* Mo<sub>5</sub>Nb in No. 123: DFT-PBEsol softest optical mode frequency at q = 0 (negative if unstable) 106.2 1/cm, ρ<sub>ph</sub>(300 K) in the ab plane 5.040 μΩ cm, c-axis resistivity due to electron-phonon scattering at 300 K 5.670 μΩ cm, λ 0.330, mean free path l<sub>e</sub> of conduction electrons at 300 K 14.71 nm